DFT results

[DFT-r2SCAN] Ti3MnO8 in Cm: mean Ti–neighbor distance (5 nearest neighbors) = 1.926 Å